Computed values

formula  space group  system  functional  theoretical bandgap energy [eV]
TaPt2Ni  I4/mmm  -  HSE06  0.00
ordered In0.5Ga0.5BN2  I-42m  -  HSE06  3.30
MnV2Se3  P63/mcm  -  HSE06  2.83
Rb2Cs2OBr2  I4/mmm  -  vdW-DF2  0.00
CaLaMg2Ag4  R-3m  -  r²SCAN  0.00
K2Ge3As3  Pnnm  -  r2SCAN+rVV10  1.43
NaCrP2S6  P2_1/c  -  HSE06  2.86
ordered In0.25Al0.75P0.5Sb0.5  Cm  -  r²SCAN  0.65
ZnInGaSnN4  Pm  -  HISS+SOC  1.51
Rb3HgCl5  I4/mcm  -  HSE06  3.91
ordered Cs0.5Rb0.5LiHgSe2  Cmm2  in the unit cell of CsRbLi2Hg2Te4  RS-DDH  3.44
Ti5InGa2  I4/mcm  -  r²SCAN  0.00
(110)-oriented Hf2MoRu surface  P4/mmm  9.1 Å slab  r²SCAN  0.00
ordered BaS0.5Se0.5  P4/mmm  in the unit cell of Sr2SSe  WC  1.57
ordered Mg1.5Hg0.5MnSe3  P3m1  in the unit cell of Mg3Mn2HgS6  HSE06  1.83
LiTiRhPb  F-43m  -  PBEsol+DMFT  0.92
MgCdZn2O4  R3m  +2% uniaxial strain along [0001]  r²SCAN  0.81
ordered Zr0.5Ti0.5NH  P4mm  -  HSE06  0.00
Cu2TeBr6  R-3  -  LDA  1.40
CaMgCo2F8  Cmmm  -  GW (G₀W₀@r2SCAN)  6.63
magnesium indium selenide  I-42m  -  r2SCAN+D3(BJ)  1.54
Zr3Ta3AlIr  R32  2 + 2 superlattice  HSE06  0.00
Nb3HfSi2Sn2  P-6m2  -  HSEsol  0.00
La2ScSn  P4/mmm  -  r²SCAN  0.00